| compound | space group | theory | result |
|---|---|---|---|
| Ba7LaRh3 | R3m, #160 | r²SCAN+rVV10 | C11 31.1 GPa; C12 11.4 GPa; C13 7.0 GPa; C33 17.2 GPa; C44 5.0 GPa; C14 2.5 GPa |
| Sb2Se2S | P6_3mc, #186 | r²SCAN+rVV10 | E_form -0.28 eV atom⁻¹ |